DFT results

r2SCAN gives NaRa4Sb3O12 (space group Im-3m) a shortest Sb–O distance of 1.89 Å, a shortest Na–O distance of 2.32 Å and a shortest Ra–O distance of 2.98 Å.
r2SCAN gives Dy4Ge6Ir7 (space group Im-3m) a shortest Ir–Ge distance of 2.57 Å and a shortest Dy–Ir distance of 2.95 Å.
r2SCAN+rVV10 predicts that BiIn2 (space group P63/mmc) has a shortest In–Bi distance of 3.17 Å and a closest In–In contact distance of 3.25 Å.
r2SCAN+rVV10 predicts that C2F2O6Pb2Ra (space group R-3m) has a shortest C–O distance of 1.29 Å, a shortest Pb–F distance of 2.23 Å and a shortest Ra–O distance of 2.90 Å.
r2SCAN gives CGa2Ru2Y (space group P4/mmm) a shortest Ru–C distance of 2.04 Å, a closest Ga–Ga contact distance of 2.41 Å and a shortest Y–C distance of 2.75 Å.
r2SCAN gives AmBa2O6Pb (space group P-1) a shortest Pb–O distance of 2.15 Å, a shortest Am–O distance of 2.17 Å and a shortest Ba–O distance of 2.78 Å.
r2SCAN predicts that Ge2In2Sr (space group P-3m1) has a shortest In–Ge distance of 2.73 Å and a shortest Sr–Ge distance of 3.24 Å.
r2SCAN gives rubidium tetraperoxotantalate (space group I-42m) a closest O–O contact distance of 1.49 Å, a shortest Ta–O distance of 2.00 Å and a shortest Rb–O distance of 2.81 Å.